First-principles data

compound & space group & case & method & remark & result \\
\hline
Mn2Na3P3 & Pmma & - & r²SCAN & - & theoretical smallest valence-to-conduction band separation at the same k-point 0.55 eV \\
Al2CaSi6O16 & P1 & - & r²SCAN & - & largest linear electro-optic coefficient 1.01 pm/V; largest product of the cubed refractive index and the Pockels coefficient 3.59 pm/V; largest n³r divided by the dielectric constant along the field 0.72 pm/V \\
ZrMgN2 & I4_1/amd & Zr vacancy, in the growth that favours it most & r²SCAN with HSE06 band edges & - & E_form at the VBM (q = +2) 5.23 eV; E_form at the VBM (q = -4) 10.37 eV \\
N2Te3O & Cc & - & SOGGA11 & - & density of electronic states g(E) within roughly 0.4 eV on either side of the Fermi level 0.208 states/eV per atom \\
PtNa2H4 & I4/mmm & - & r²SCAN & - & distance to the convex hull 0.0 meV/atom; energy of cohesion 2.90 eV/atom; crystal density 4.53 g/cm^3; ΔE_f with SOC -0.441 eV/atom \\
Nb3AlC2 & P63/mmc & - & r²SCAN & - & reflectance (λ = 450 nm) 51 %; reflectance (λ = 550 nm) 56 %; reflectance (λ = 633 nm) 62 %; reflectance (λ = 650 nm) 62 % \\
Ga2TeS & - & sheet & HSE & - & electron affinity (EA) 3.91 eV \\
CoRh2W & Cmcm & - & GGA-PBEsol & - & atomic volume 13.0 Å³/atom \\
amorphous Si0.79N0.14H0.07 (2.344 g/cm3) & - & - & r²SCAN+rVV10 & a learned potential made the glass; this method failed its lab check; its conductivities tend to be low & Allen-Feldman thermal conductivity at 100 K 0.413 W/m·K; Allen-Feldman thermal conductivity at 150 K 0.553 W/m·K; Allen-Feldman thermal conductivity at 200 K 0.634 W/m·K; Allen-Feldman thermal conductivity at 250 K 0.684 W/m·K; Allen-Feldman thermal conductivity at 400 K 0.750 W/m·K; Allen-Feldman thermal conductivity at 500 K 0.768 W/m·K \\
BaEuAsI & R3m & - & r²SCAN+rVV10 & - & Eu–As nearest-neighbor distance 3.05 Å; Ba–As nearest-neighbor distance 3.21 Å; Eu–I nearest-neighbor distance 3.45 Å \\
ZrCuGeAs & P4/nmm & - & r²SCAN & - & ħω_p,a 3.6 eV; c-axis plasma frequency 1.8 eV \\
BaSi(PO4)2 & C2/m & N on O's site, site 8j at 0.02 0.25 0.33 & r²SCAN with HSE06 band edges & further charges may be stable & E_ZPL (electron capture, initial charge 0) 4.58 eV; E_rel (e⁻ capture at q = 0) 1.48 eV; avg. phonon energy (e⁻ capture at q = 0) 94 meV; Huang–Rhys factor S (lower bound, electron capture, q = 0) 15.7; photoluminescence peak energy for radiative recombination of a conduction-band electron with the defect in charge state 0 3.10 eV \\
AlB2-type ZrB2 & P6/mmm & - & r²SCAN & without LO-TO splitting & highest Γ-point phonon frequency 776 1/cm \\
Re2V13(104) surface & P-1 & - & r²SCAN & - & work function Φ 3.71 eV \\
Mg3Ge6Sb8 & P4332 & Mg 2p core level, reference: magnesium, in space group 194 & r²SCAN & - & VBM-referenced binding energy (BE) 49.63 eV; binding energy shift ΔE_B 0.13 eV; initial-state core-level shift -0.40 eV; final-state contribution to the core-level shift 0.53 eV \\
Al4GaAg8 & Amm2 & - & r²SCAN & - & plasma energy 5.78 eV; √⟨v_F²⟩ 9.10 ×10⁵ m/s; figure of merit ρ_0λ 14.0 ×10⁻¹⁶ Ω m²; lowest Drude plasma frequency 4.58 eV; max. plasma freq. 6.56 eV; resistivity–mean free path product along the best axis 11.3 ×10⁻¹⁶ Ω m² \\
Pd12SrB6 & R-3m & - & r²SCAN & - & mean Sr Bader volume 19.1 Å3; mean Pd Bader volume 15.8 Å3; mean B Bader volume 8.2 Å3 \\
AuAgSr & P-6m2 & - & r²SCAN & - & density of states at the Fermi level 0.32 per eV per atom \\
Co12Ho2P7 & P-6 & - & r²SCAN & - & Ho 5d PDOS at E_F (states/eV/Ho atom) 0.31; Co 3d PDOS at E_F (states/eV/Co atom) 0.51; P 3p PDOS at E_F (states/eV/P atom) 0.15 \\
α′-digallium trisulfide & Cc & - & r²SCAN & - & centroid of the Ga-projected phonon DOS 180 1/cm; centroid of the S-projected phonon DOS 263 1/cm \\
Mn(IO3)2 (manganese iodate) & P2_1 & - & r²SCAN and HSE06 & - & ω_LO,max 811 1/cm \\
AlTaO4 (aluminum orthotantalate) & C2/m & Ta self-interstitial & r²SCAN with HSE06 band edges & - & number of unpaired electrons per defect of charge +5 0.00; number of unpaired electrons per defect of charge +4 1; number of unpaired electrons per defect of charge +3 2; number of unpaired electrons per defect of charge +2 1; number of unpaired electrons per defect of charge +1 0.00; number of unpaired electrons per defect of charge 0 1 \\
ZrSc2La & R3m & - & r²SCAN & - & magnetization 0.001 T; spin polarization at the Fermi level 4 % \\
amorphous Al64P25B11 oxide & - & - & r²SCAN with HSE06's shift & a learned potential made the glass & theoretical optical band gap E_g from the Tauc plot 6.686 eV; optical constant n at 633 nm 1.578 \\